tetragonal Y5Si2Bi [I4/mcm, no. 140] | DFT (r2SCAN) | 6p orbital population per Bi atom (occupied states): 3.8 | occupied Bi 6p band center relative to the Fermi level: -3.07 eV
monoclinic Rb2RuCl2F4 [C2/m, no. 12] | r2SCAN+rVV10 | 2p orbital population per F atom (occupied states): 5.6 | occupied F 2p band center relative to the valence band maximum: -4.66 eV
tetragonal Pt5Zn4In [P4/mmm, no. 123] | DFT (r2SCAN) | 5d orbital population per Pt atom (occupied states): 9.3 | occupied Pt 5d band center relative to the Fermi level: -3.54 eV | 3d orbital population per Zn atom (occupied states): 10 | occupied Zn 3d band center relative to the Fermi level: -7.48 eV | 5s orbital population per In atom (occupied states): 1.0 | occupied In 5s band center relative to the Fermi level: -7.55 eV
monoclinic Rb2WBr6 [C2/m, no. 12] | r2SCAN+U+rVV10 | 4p orbital population per Rb atom (occupied states): 6.0 | occupied Rb 4p band center relative to the valence band maximum: -9.72 eV | 5d orbital population per W atom (occupied states): 4.3 | 4p orbital population per Br atom (occupied states): 5.5 | occupied Br 4p band center relative to the valence band maximum: -1.97 eV
ScZrGa6 [P4/mmm] | DFT (r2SCAN) | 4p orbital population per Ga atom (occupied states): 2.0 | occupied Ga 4p band center relative to the Fermi level: -4.08 eV
orthorhombic Mn2Pd6Cu [Fmmm, no. 69] | DFT (r2SCAN) | 3d orbital population per Mn atom (occupied states): 5.4 | occupied Mn 3d band center relative to the Fermi level: -3.03 eV | 4d orbital population per Pd atom (occupied states): 9.4 | occupied Pd 4d band center relative to the Fermi level: -2.65 eV | 3d orbital population per Cu atom (occupied states): 9.8 | occupied Cu 3d band center relative to the Fermi level: -2.33 eV
cubic La2CuIn [Fm-3m, no. 225] | DFT (r2SCAN) | 5s orbital population per In atom (occupied states): 1.2 | occupied In 5s band center relative to the Fermi level: -5.41 eV | 5p orbital population per In atom (occupied states): 2.3 | occupied In 5p band center relative to the Fermi level: -1.26 eV
monoclinic Ag5In3 [C2/c, no. 15] | DFT (r2SCAN) | 4d orbital population per Ag atom (occupied states): 9.8 | occupied Ag 4d band center relative to the Fermi level: -5.15 eV | 5s orbital population per In atom (occupied states): 1.3 | occupied In 5s band center relative to the Fermi level: -5.81 eV | 5p orbital population per In atom (occupied states): 2.4 | occupied In 5p band center relative to the Fermi level: -3.54 eV
hexagonal Ba2NiAuAs2 [P-6m2, no. 187] | r2SCAN+rVV10 | 5p orbital population per Ba atom (occupied states): 6.0 | occupied Ba 5p band center relative to the Fermi level: -13.33 eV | 3d orbital population per Ni atom (occupied states): 9.0 | occupied Ni 3d band center relative to the Fermi level: -0.99 eV | 5d orbital population per Au atom (occupied states): 9.7 | occupied Au 5d band center relative to the Fermi level: -4.86 eV
hexagonal BaIr2Ga9 [P6/mmm, no. 191] | DFT (r2SCAN) | 5p orbital population per Ba atom (occupied states): 5.9 | occupied Ba 5p band center relative to the Fermi level: -14.29 eV | 5d orbital population per Ir atom (occupied states): 8.0 | occupied Ir 5d band center relative to the Fermi level: -3.88 eV | 4s orbital population per Ga atom (occupied states): 1.1 | occupied Ga 4s band center relative to the Fermi level: -6.66 eV
BaB2S3O13 [Pnma] | DFT (r2SCAN) | 5p orbital population per Ba atom (occupied states): 6.0 | occupied Ba 5p band center relative to the valence band maximum: -9.72 eV | 2p orbital population per B atom (occupied states): 1.1 | occupied B 2p band center relative to the valence band maximum: -7.05 eV | 3p orbital population per S atom (occupied states): 1.3 | occupied S 3p band center relative to the valence band maximum: -6.45 eV
rhombohedral Ag4BiF8 [R-3m, no. 166] | DFT (r2SCAN) | 2p orbital population per F atom (occupied states): 5.7 | occupied F 2p band center relative to the Fermi level: -4.09 eV
Ti4Ni3Zn [R-3m] | DFT (r2SCAN) | 3d orbital population per Ti atom (occupied states): 3.0 | occupied Ti 3d band center relative to the Fermi level: -1.97 eV | 3d orbital population per Ni atom (occupied states): 8.8 | occupied Ni 3d band center relative to the Fermi level: -2.47 eV | 3d orbital population per Zn atom (occupied states): 9.9 | occupied Zn 3d band center relative to the Fermi level: -7.39 eV
monoclinic NiRu2 [C2/c, no. 15] | DFT (r2SCAN) | 3d orbital population per Ni atom (occupied states): 8.7 | occupied Ni 3d band center relative to the Fermi level: -2.15 eV | 4d orbital population per Ru atom (occupied states): 7.2 | occupied Ru 4d band center relative to the Fermi level: -3.32 eV
La8Ir5Pd [I-4] | DFT (r2SCAN) | 4d orbital population per Pd atom (occupied states): 9.3 | occupied Pd 4d band center relative to the Fermi level: -3.30 eV
rhombohedral Y2Mn2Co15 [R-3m, no. 166] | DFT (r2SCAN) | 4d orbital population per Y atom (occupied states): 2.3 | occupied Y 4d band center relative to the Fermi level: -2.71 eV | 3d orbital population per Mn atom (occupied states): 5.7 | occupied Mn 3d band center relative to the Fermi level: -2.55 eV | 3d orbital population per Co atom (occupied states): 7.8 | occupied Co 3d band center relative to the Fermi level: -2.73 eV
orthorhombic Ti2ZnGe3 [Amm2, no. 38] | DFT (r2SCAN) | 4p orbital population per Ge atom (occupied states): 3.0 | occupied Ge 4p band center relative to the Fermi level: -3.53 eV
monoclinic Sc6Ge2TeS3 [C2/m, no. 12] | DFT (r2SCAN) | 3d orbital population per Sc atom (occupied states): 1.9 | occupied Sc 3d band center relative to the Fermi level: -2.90 eV | 4s orbital population per Ge atom (occupied states): 1.4 | occupied Ge 4s band center relative to the Fermi level: -8.58 eV | 4p orbital population per Ge atom (occupied states): 3.4 | occupied Ge 4p band center relative to the Fermi level: -2.06 eV
monoclinic TaPdTe2 [P2_1/c, no. 14] | r2SCAN+rVV10 | 5p orbital population per Te atom (occupied states): 4.2 | occupied Te 5p band center relative to the Fermi level: -3.57 eV
monoclinic Na4FeO3 [Cc, no. 9] | r2SCAN+U | 3d orbital population per Fe atom (occupied states): 6.1 | occupied Fe 3d band center relative to the valence band maximum: -3.32 eV | 2p orbital population per O atom (occupied states): 5.3 | occupied O 2p band center relative to the valence band maximum: -2.07 eV
tetragonal KInCl2F2 [P4/mmm, no. 123] | DFT (r2SCAN) | 3p orbital population per K atom (occupied states): 6.0 | occupied K 3p band center relative to the valence band maximum: -11.34 eV | 5s orbital population per In atom (occupied states): 0.5 | occupied In 5s band center relative to the valence band maximum: -5.29 eV | 5p orbital population per In atom (occupied states): 0.6 | occupied In 5p band center relative to the valence band maximum: -2.86 eV
rhombohedral Ni2CoPdTe6 [R3, no. 146] | DFT (r2SCAN) | 3d orbital population per Ni atom (occupied states): 8.9 | occupied Ni 3d band center relative to the Fermi level: -2.24 eV | 3d orbital population per Co atom (occupied states): 8.0 | occupied Co 3d band center relative to the Fermi level: -1.84 eV | 4d orbital population per Pd atom (occupied states): 9.2 | occupied Pd 4d band center relative to the Fermi level: -3.71 eV
C11H13NO [P21] | r2SCAN+rVV10 | 2p orbital population per N atom (occupied states): 4.2 | occupied N 2p band center relative to the valence band maximum: -5.38 eV
rhombohedral Pd3AgSb8 [R-3, no. 148] | DFT (r2SCAN) | 4d orbital population per Pd atom (occupied states): 9.2 | occupied Pd 4d band center relative to the Fermi level: -3.90 eV | 4d orbital population per Ag atom (occupied states): 9.7 | occupied Ag 4d band center relative to the Fermi level: -5.57 eV | 5s orbital population per Sb atom (occupied states): 1.7 | occupied Sb 5s band center relative to the Fermi level: -9.32 eV
triclinic AgAu2F12 [P-1, no. 2] | r2SCAN+rVV10 | 4d orbital population per Ag atom (occupied states): 9.2 | occupied Ag 4d band center relative to the valence band maximum: -2.32 eV | 5d orbital population per Au atom (occupied states): 7.9 | occupied Au 5d band center relative to the valence band maximum: -5.37 eV | 2p orbital population per F atom (occupied states): 5.5 | occupied F 2p band center relative to the valence band maximum: -2.65 eV
tetragonal Sr2Ag4Zn3Sn [P-4m2, no. 115] | DFT (r2SCAN) | 5p orbital population per Sn atom (occupied states): 3.7 | occupied Sn 5p band center relative to the Fermi level: -2.53 eV
CoGa2GeO6 [C2/c] | r2SCAN+U | 3d orbital population per Co atom (occupied states): 7.2 | occupied Co 3d band center relative to the valence band maximum: -2.49 eV | 4s orbital population per Ga atom (occupied states): 0.5 | occupied Ga 4s band center relative to the valence band maximum: -6.99 eV | 4p orbital population per Ga atom (occupied states): 0.8 | occupied Ga 4p band center relative to the valence band maximum: -4.84 eV
cubic Cs2TlRhF6 [Fm-3m, no. 225] | DFT (r2SCAN) | 4d orbital population per Rh atom (occupied states): 7.1 | occupied Rh 4d band center relative to the valence band maximum: -1.64 eV | 2p orbital population per F atom (occupied states): 5.6 | occupied F 2p band center relative to the valence band maximum: -4.01 eV
orthorhombic Eu3Sc2O7 [Cmc2_1, no. 36] | DFT (r2SCAN) | 2p orbital population per O atom (occupied states): 4.9 | occupied O 2p band center relative to the Fermi level: -3.29 eV
hexagonal Hf3Zr3GeSb2 [P-62m, no. 189] | DFT (r2SCAN) | 5d orbital population per Hf atom (occupied states): 3.1 | occupied Hf 5d band center relative to the Fermi level: -2.28 eV | 4d orbital population per Zr atom (occupied states): 3.2 | occupied Zr 4d band center relative to the Fermi level: -2.04 eV | 4s orbital population per Ge atom (occupied states): 1.2 | occupied Ge 4s band center relative to the Fermi level: -9.76 eV
rhombohedral Hf2InP [R3m, no. 160] | DFT (r2SCAN) | 3p orbital population per P atom (occupied states): 3.6 | occupied P 3p band center relative to the Fermi level: -4.53 eV
orthorhombic BaCaCuGe3 [Fmmm, no. 69] | DFT (r2SCAN) | 5p orbital population per Ba atom (occupied states): 6.0 | occupied Ba 5p band center relative to the Fermi level: -13.58 eV | 3d orbital population per Cu atom (occupied states): 9.8 | occupied Cu 3d band center relative to the Fermi level: -3.26 eV | 4s orbital population per Ge atom (occupied states): 1.5 | occupied Ge 4s band center relative to the Fermi level: -8.77 eV